CsBiGeS₄ (#14) by r2SCAN+rVV10 => mean Bader charge (Cs) 0.84 e, mean Bader charge (Bi) 1.42 e, mean Bader charge (Ge) 1.41 e, mean Bader charge (S) -0.92 e
Ba₂PtAg (#38) by r2SCAN => reflectance (450 nm) 40 %, reflectance (550 nm) 38 %, reflectance (633 nm) 44 %, reflectance (650 nm) 45 %
Rh₂MnAl (111) surface (#225), terminated by half a plane of Mn, with Rh beneath by r2SCAN => work function 4.05 eV
ethylene glycol (C₂H₆O₂), F atom occupying an O lattice site (FO), site at 0.23 0.51 0.65, multiplicity 4, Wyckoff letter a by r2SCAN+rVV10 with HSE06 band edges => zero phonon line (electron capture at charge +1) 3.94 eV, classical barrier to nonradiative capture (electron capture at charge +1) 0.06 eV